Calculated properties

With PBEsol, we obtain for Nb2VMn3 in P4/mmm (+3% biaxial strain in the (110) plane) (remark: without LO-TO splitting) a highest Γ-point phonon frequency of 316 cm^-1.